Computed values

Calculations on SnGaMg$_{5}$ (space group P4/mmm, no. 123) with r2SCAN yield a calculated band-gap energy of 0.00 eV.
With r2SCAN, we obtain for the barium hexafluorostannate (011̄2) surface (space group R3̄) (F-terminated, with F beneath, from the bulk band edges) an E$_{vac}$ − E$_{VBM}$ of 9.98 eV.
With r2SCAN, we obtain for B hopping between interstitial positions in zincblende ZnSe (q=+3) (remark: this method missed its lab check) a migration energy E$_{m}$ for 3D transport of 1.06 eV.
With r2SCAN, we obtain for AlRhTh (space group P$\bar{6}$2m, no. 189) an interband part of Im ε(ω) at a photon energy of 3 eV of 16 and an interband part of Im ε(ω) at a photon energy of 5 eV of 10.
With r²SCAN+rVV10, we obtain for AgBa$_{8}$P$_{5}$ (space group P2$_{1}$/m, no. 11) a G-modulus of 13 GPa and a Young's modulus of 34 GPa.
Calculations on Sn$_{2}$V$_{5}$Hf (space group P$\bar{4}$m2, no. 115) with MS-B86bl (remark: doubtful: it includes the strain energy of another functional's geometry) yield a ΔH$_{f}$ of -0.09 eV atom⁻¹.
Calculations on n-type conduction in Y$_{2}$Se$_{2}$S (space group Cmcm, no. 63) with HSE06 + SOC yield a peak relaxation-time-normalized power factor at 300 K of 3.2 ×10¹⁰ W/(m K² s), a peak relaxation-time-normalized power factor at 600 K of 9.0 ×10¹⁰ W/(m K² s) and a peak relaxation-time-normalized power factor at 900 K of 16 ×10¹⁰ W/(m K² s).
With r²SCAN+rVV10, we obtain for GdRhBr6 (space group C2) an exfoliation energy of 12.6 meV/Å², an E$_{exf}$ of 61 meV per atom, an ionization potential of the 2D sheet of 6.98 eV and an electron affinity (EA) of a single layer of 4.85 eV.
Calculations on Sr2CrO4 (space group Pnma) with r²SCAN+U yield an energy above the ground-state hull of 27 meV per atom and a theoretical density of 4.64 g cm⁻³.
With r²SCAN+rVV10, we obtain for BiLa$_{6}$P$_{2}$Se$_{3}$ (space group C2/m, no. 12) an average atomic basin volume of lanthanum from Bader analysis of 23.4 Å3, an average atomic basin volume of bismuth from Bader analysis of 41.6 Å3, an average atomic basin volume of phosphorus from Bader analysis of 33.2 Å3 and an average atomic basin volume of selenium from Bader analysis of 34.4 Å3.
Calculations on a (010)-oriented surface of PtLa$_{2}$CaO$_{6}$ (space group P2$_{1}$/c, no. 14) (top layer O, then O and La, from the bulk band edges) with r2SCAN yield a surface EA of 2.26 eV.
With r2SCAN, we obtain for Ni$_{2}$CaAsP (space group I4mm, no. 107) a plasma frequency ω$_{p}$ of 4.57 eV, an rms Fermi velocity ⟨v_F²⟩^(1/2) of 5.29 ×10⁵ m/s, a bulk resistivity × electron mean free path of 12.8 ×10⁻¹⁶ Ω m², a lowest plasma frequency ω$_{p}$ of 4.26 eV, a largest principal plasma frequency of 5.13 eV and a figure of merit ρλ along the optimal transport axis of 10.7 ×10⁻¹⁶ Ω m².
Calculations on Sr2LaF7 (space group P3m1) with r2SCAN (remark: signs depend on the cell's orientation) yield an electronic part of the linear electro-optic coefficient r$_{22}$ of -0.23 pm/V, an electronic part of the linear electro-optic coefficient r$_{33}$ of 0.05 pm/V, an electronic part of the linear electro-optic coefficient r$_{13}$ of 0.07 pm/V and an electronic part of the linear electro-optic coefficient r$_{51}$ of 0.07 pm/V.
With HSE06, we obtain for CuPt$_{2}$Zr (space group I4/mmm, no. 139) an electronic DOS in a window of about ±0.2 eV centered on the Fermi energy of 0.329 states/eV per atom, a mean Fermi speed of 6.508 10⁵ m/s, a shear modulus (VRH average) of 81.00 GPa, a Young's modulus (Voigt–Reuss–Hill average) of 214.7 GPa, an elastic stiffness c11 of 260.5 GPa and an elastic stiffness c12 of 176.6 GPa.
Calculations on Y4BiPTe2 (space group P2/m) with r²SCAN+rVV10 yield a G-modulus of 42.2 GPa, a Young's modulus of 105 GPa, a ν of 0.25, a theoretical density of 6.31 g cm⁻³, an inverse volume compressibility of 69.3 GPa and a universal anisotropy factor A$_{U}$ of 1.0.
With HSE06, we obtain for NiPt$_{3}$Ti$_{4}$Ge$_{4}$ (space group R3m, no. 160) a calculated width of the largest electronic gap close to E$_{F}$ of 1.228 eV and a calculated HOMO-LUMO energy gap ΔE$_{HL}$ of 1.228 eV.
Calculations on holes in AlInCu$_{2}$SeS$_{3}$ (space group P1, no. 1) with r²SCAN + SOC (remark: The undoped crystal's own electrons and holes change the coefficient by 10 μV/K or more up to 10¹⁸ per cm³ at 900 K, and the second set's often at heavier doping and lower temperature too. Those values hang on the gap, and on giving electrons and holes the same relaxation time. r2SCAN usually makes a gap too narrow. HSE06 gives these bands a gap of 1.87 eV) yield a peak relaxation-time-normalized power factor at 300 K of 17 ×10¹⁰ W/(m K² s), a peak relaxation-time-normalized power factor at 600 K of 41 ×10¹⁰ W/(m K² s) and a peak relaxation-time-normalized power factor at 900 K of 54 ×10¹⁰ W/(m K² s).
With HSE06, we obtain for Cu$_{3}$Li$_{3}$P$_{2}$Se$_{8}$ (space group I$\bar{4}$3m, no. 217) a calculated band-gap energy of 0.17 eV.
With r²SCAN+rVV10, we obtain for trigonal TiTe$_{2}$(0001)/tetragonal Ti$_{4}$O$_{5}$(101) a work of separation per unit area of 1.87 J/m2, a shortest distance across the interface of 2.67 Å and a Φ(TiTe$_{2}$) − Φ(Ti$_{4}$O$_{5}$) of 1.65 eV.
Calculations on a (001)-oriented surface of SnCa$_{2}$Ba (space group Cmcm, no. 63) (9.0-Å-thick slab) with rev-vdW-DF2 yield an electronic DOS in a window of about ±0.2 eV centered on the Fermi energy of 1.208 states/eV per atom.
With r2SCAN, we obtain for Cu$_{2}$BaS$_{2}$ (space group P$\bar{3}$m1, no. 164) an ab-plane effective electron mass of 0.60 m_e and an electron effective mass along c of 0.54 m_e.
With the bands' velocities (r²SCAN, with PBEsol's spin-orbit correction), we obtain for fluorite-type PtGa2 (space group Fm-3m) a ħω_p (r²SCAN) of 8.06 eV.
Calculations on BeSeO$_{3}$ (space group Pbca, no. 61) with r2SCAN yield a DOS effective mass m$_{d}$* of the conduction band of 4.5 m_e, a N$_{c}$ at 300 K of 2.4e+20 per cm³, an energy separation to the next conduction band of 0.00 eV, a m$_{h}$ of 3.3 m_e, a hole DOS effective mass of 7.4 m_e and an effective valence band density of states (300 K) of 5.1e+20 per cm³.
Calculations on TiNbAl (space group Imm2) with r2SCAN yield a calculated band-gap energy of 0.00 eV.
With r2SCAN, we obtain for Ti$_{4}$YN$_{5}$ (space group P2$_{1}$/m, no. 11) a theoretical density of 5.57 g cm⁻³, a formation energy with respect to competing phases of 89 meV per atom, a cohesive energy (E$_{coh}$) of 6.54 eV atom⁻¹ and a DOS at the Fermi level of 0.38 per eV per atom.
With r2SCAN, we obtain for Ca$_{2}$Mg(PO$_{4}$)$_{2}$·2H$_{2}$O (space group P$\bar{1}$, no. 2) (temp. 600 K) a third-order anharmonic force in classically sampled thermal configurations as a percent of the harmonic force of 22, a four-phonon scattering as a percentage of all scattering of heat-carrying phonons of 19 and a percentage contribution of tunneling to thermal conductivity of 32.
With r2SCAN, we obtain for ZnZr$_{4}$Hf (space group P4/mmm, no. 123) a ΔH$_{f}$ of -0.07 eV atom⁻¹.
Calculations on NO$_{2}$TaF$_{6}$ (space group Cmmm, no. 65) with r²SCAN+rVV10 yield a m$_{h}$* along a of 6.7 m_e, an effective hole mass along the crystallographic c axis of 12 m_e and a hole effective mass along b of 16 m_e.
Calculations on Ag$_{2}$IBr (space group I$\bar{4}$2d, no. 122) with DD-r²SCANH with spin-orbit coupling yield a bandgap difference (lowest direct − fundamental, DD-r2SCANH) of 0.00 eV.
With r2SCAN, we obtain for Al$_{4}$Ga$_{2}$AgLa (space group P4/mmm, no. 123) a plasma frequency ω$_{p}$ of 3.76 eV, an rms Fermi velocity ⟨v_F²⟩^(1/2) of 6.46 ×10⁵ m/s, a bulk resistivity × electron mean free path of 24.9 ×10⁻¹⁶ Ω m², a lowest plasma frequency ω$_{p}$ of 3.15 eV, a largest principal plasma frequency of 4.04 eV and a figure of merit ρλ along the optimal transport axis of 22.3 ×10⁻¹⁶ Ω m².
With r2SCAN, we obtain for a (310)-oriented surface of Zr$_{8}$C$_{3}$O$_{2}$ (space group C2/m, no. 12) a γ$_{surf}$ of 1.93 J/m2.
Calculations on In$_{2}$BaTe$_{2}$Se$_{2}$ (space group C2, no. 5) with BEEF-vdW yield a compression modulus of 20 GPa.